Task: estimate the r2SCAN result for orthorhombic Sc2Sn3 (space group Fdd2).
Answer: volume per atom 23 A^3/atom

Task: estimate the PBEsol result for the (11-20) surface of delafossite PdCoO2 (space group R-3m) (8.4 Å film).
Answer: surface formation energy 1.7 J m-2

Q: What does r2SCAN give for monoclinic SrCa4P8 (space group C2/m)?
A: The convex hull distance ΔE_hull is 7 meV/atom, the cohesive energy (E_coh) is 3.93 eV/atom and the ρ_calc is 2.74 g/cc.

Q: What does r2SCAN+rVV10 give for tetragonal GaAlBi2 (space group I-42d)?
A: The wavelength of the reflectance dip is 520 nm and the reflectivity at the dip wavelength is 38 %.

Task: estimate the r2SCAN+rVV10 result for amorphous Ti88Sr12 oxide (remark: a learned potential made the glass).
Answer: Cahill-Watson-Pohl minimum thermal conductivity at T = 300 K 1.1 W/m·K, high-temperature minimum thermal conductivity (Cahill model) 1.3 W/m·K, longitudinal sound velocity v_l 6.04 km/s and shear sound velocity 3.17 km/s

Q: What does HSE06 give for cubic Nd3Au3Bi4 (space group I-43d) (remark: 4f levels left out)?
A: The theoretical lowest direct bandgap is 0.81 eV.

Q: What does r2SCAN give for orthorhombic Ca3Al2Ge2 (space group Immm)?
A: The real part of the relative permittivity at 633 nm is 14 and the imaginary permittivity ε″ at 633 nm is 16.

Task: estimate the r2SCAN+rVV10 result for rhombohedral BaSrPtGe (space group R3m).
Answer: bulk modulus K 23 GPa